DFT results

BaNd2Mn2O7 [I4/mmm], neutral Nd vacancy, Nd-rich | r2SCAN+U | unrelaxed formation energy E_f 10.28 eV | change in total magnetization ΔM (4f moments not counted) -3 μB
CoMoTeO6 [P21212], neutral V_Te defect, Te-rich | r2SCAN+U+rVV10 | unrelaxed formation energy E_f 9.35 eV | net moment change 2 μB
La6Ni2Pd [Immm], neutral V_Ni defect, site 4g at 0 0.13 0, Ni-rich | DFT (r2SCAN) | unrelaxed formation energy E_f 1.09 eV | net moment change 0.0 μB
CoNiSi [Pnma], neutral V_Si defect, Si-rich | DFT (r2SCAN) | unrelaxed formation energy E_f 2.77 eV | net moment change 0.6 μB
MgNiAl4 [Pmma], neutral Mg vacancy, Mg-rich | DFT (r2SCAN) | unrelaxed formation energy E_f 0.93 eV | net moment change 0.0 μB
Zn2Sc2O5 [R3m], neutral Sc vacancy, site 3a at 0 0 0.41, Sc-rich | DFT (r2SCAN) | unrelaxed formation energy E_f 13.23 eV | net moment change 3 μB
vanadium(V) oxide [C2/m], neutral v_O defect, site 4i at 0.15 0 0.48, O-rich | r2SCAN+rVV10 | unrelaxed formation energy E_f 3.75 eV | net moment change 1.9 μB
orthorhombic silver indium sulfide, neutral V_S defect, site 4a at 0.07 0.62 0.36, S-rich | DFT (r2SCAN) | unrelaxed formation energy E_f 3.16 eV | net moment change 0.0 μB
YNi2Si [Pnma], neutral Ni vacancy, Ni-rich | DFT (r2SCAN) | unrelaxed formation energy E_f 1.46 eV | net moment change 0.0 μB
C15b LaMgNi4, neutral V_Ni defect, Ni-rich | DFT (r2SCAN) | unrelaxed formation energy E_f 1.56 eV | net moment change 0.1 μB
La2Rh7 [R-3m], neutral La vacancy, site 6c at 0 0 0.35, La-rich | DFT (r2SCAN) | unrelaxed formation energy E_f 4.90 eV | net moment change 0.0 μB
Cu2MgO3 [Pmmn], neutral V_Mg defect, Mg-rich | DFT (r2SCAN) | unrelaxed formation energy E_f 8.14 eV | net moment change 0.0 μB